Calculated properties

Re₂Ta₂Ti (space group I4/mmm) by DFT-PBEsol → formation energy per atom -0.39 eV atom⁻¹
Nb₈Ta₃ (space group C2/m) by r2SCAN+SOC → DOS within ~0.4 eV of EF 1.353 states/eV per atom
Ga₃VZr₄ (space group I4/mcm) by DFT-r2SCAN → elastic stiffness constant C11 216 GPa, elastic stiffness constant C12 81.4 GPa, elastic stiffness constant C13 58.0 GPa, elastic stiffness constant C33 192 GPa, elastic stiffness constant C44 42.0 GPa, elastic stiffness constant C66 89.7 GPa
PdAgBr₃ (space group P-1) by r2SCAN+rVV10 → effective hole mass 15° away from the [101] direction 1.4 m_e, effective hole mass 25° away from the [10−1] direction 4.3 m_e, mh* (12° from b*) 4.5 m_e
Ca3Mn2CmO8 (space group P4mm) by r2SCAN+U → density of electronic states at εF 0.056 per eV per atom
Ru₃Nb₂Y (space group P4/mmm) by MACE-MPA-0 (machine-learned potential) → volume 17.6 Å³ per atom
Ru₅TcB₁₂ (space group P-62m), spin-orbit: if heavy by r2SCAN with the coupling to phonons → r2SCAN electronic specific heat coefficient γ, including any spin-orbit correction 14.19 mJ/(mol K²)
TiTlAuAg₂S₄ (space group P-42m) by DFT-HSE06 (remark: without LO-TO splitting) → highest phonon wavenumber at q = 0 (without LO–TO splitting) 396 cm^-1
MgB (space group Fmmm) by DFT-r2SCAN → boron 2p density of states at the Fermi energy per eV per boron atom 0.22
Cs4As3 (space group Cmcm) by r2SCAN+rVV10 → energy above hull (E_hull) 9 meV per atom, E_coh per atom 2.36 eV atom⁻¹, D_calc 4.49 g/cm^3
KLaP2S6 (space group P21/c) by DFT-r2SCAN → root mean square displacement (RMSD) of K along the crystallographic a axis at 298 K 0.164 Å, root-mean-square displacement of potassium atoms along b at 298 K 0.159 Å, square root of the c-axis mean-square displacement (MSD) of K at 298 K 0.155 Å, root mean square displacement (RMSD) of La along the crystallographic a axis at 298 K 0.111 Å, root-mean-square displacement of lanthanum atoms along b at 298 K 0.108 Å, square root of the c-axis mean-square displacement (MSD) of La at 298 K 0.100 Å
Ca₆K₂Si₄O₁₅ (space group P2/c), potassium vacancy by r2SCAN with HSE06 band edges (remark: further charges may be stable) → transition level ε(1-/0) measured from the VBM 1.51 eV, transition level ε(1-/0) measured down from the CBM 5.14 eV